Simulation summary

Crystal; Space group; Theory; Maximum thickness-shear mode (TSM) coupling k² [%]; Highest e31,f of a substrate-clamped film [C/m²]; Largest ratio of the squared effective piezoelectric coefficient e31,f to the absolute permittivity [GPa]
lithium zinc antimonide (LiZnSb); F-43m; r2SCAN; 7.5; 0.70; 3.0